[r²SCAN+SOC] ScYLi2Te4 [P2/m]: valence-band split-off energy = 0.93 eV, hole-band spin splitting = 0.00 meV, linear spin-splitting coefficient for holes = 0.00 eV Å, spin-orbit-induced spin splitting in the conduction band = 0.00 meV, conduction-band spin-splitting constant α = 0.00 eV Å
[r²SCAN+SOC] Al5AgSe8 [C2]: valence-band split-off energy = 0.17 eV, hole-band spin splitting = 3 meV, linear spin-splitting coefficient for holes = 0.08 eV Å, spin-orbit-induced spin splitting in the conduction band = 0.00 meV, conduction-band spin-splitting constant α = 0.09 eV Å
[r²SCAN+SOC] BeZnSe2 [Pmc21]: valence-band split-off energy = 0.40 eV, hole-band spin splitting = 0.00 meV, linear spin-splitting coefficient for holes = 0.14 eV Å, spin-orbit-induced spin splitting in the conduction band = 0.00 meV, conduction-band spin-splitting constant α = 0.06 eV Å
[r²SCAN+SOC] Li4SeS [P4/mmm]: valence-band split-off energy = 0.26 eV, hole-band spin splitting = 0.00 meV, linear spin-splitting coefficient for holes = 0.00 eV Å, spin-orbit-induced spin splitting in the conduction band = 0.00 meV, conduction-band spin-splitting constant α = 0.00 eV Å
[r²SCAN+SOC] CoLaCaO4 [I4mm]: valence-band split-off energy = 0.060 eV, hole-band spin splitting = 8 meV, spin-orbit-induced spin splitting in the conduction band = 0.00 meV
[r²SCAN+SOC] La2BrCl5 [Pm]: valence-band split-off energy = 0.32 eV, hole-band spin splitting = 0.00 meV, linear spin-splitting coefficient for holes = 0.08 eV Å, spin-orbit-induced spin splitting in the conduction band = 0.00 meV
[r²SCAN+SOC] Fr2KGaCl6 [Fm-3m]: valence-band split-off energy = 0.066 eV, hole-band spin splitting = 0.00 meV, linear spin-splitting coefficient for holes = 0.00 eV Å, spin-orbit-induced spin splitting in the conduction band = 0.00 meV, conduction-band spin-splitting constant α = 0.00 eV Å